Calculated properties

tetragonal NaFeBr$_4$ (P$\bar{4}$2c, No. 112) was studied in r2SCAN+U+rVV10, where its E above hull equals 74 meV per atom and its calculated density equals 3.16 g/cc.

orthorhombic Ba$_2$Ta$_2$O$_7$ (Cmcm, No. 63) was studied in r²SCAN, where its E above hull equals 14 meV per atom, its cohesive energy of the solid equals 6.92 eV atom⁻¹, its calculated density equals 7.64 g/cc and its formation energy with SOC equals -3.290 eV atom⁻¹.

cubic Rb$_4$AgCd$_3$F$_{12}$ (Im$\bar{3}$m, No. 229) was studied in r²SCAN, where its E above hull equals 19 meV per atom, its cohesive energy of the solid equals 3.51 eV atom⁻¹ and its calculated density equals 4.91 g/cc.

monoclinic Na$_2$Si$_2$O$_5$ (P2$_1$/c, No. 14) was studied in r²SCAN, where its E above hull equals 6 meV per atom, its cohesive energy of the solid equals 5.58 eV atom⁻¹ and its calculated density equals 2.49 g/cc. Measurements on Na2Si2O5 (P21/c) find a density of 2.48 g/cm³ (natrosilite (β), measured specific gravity).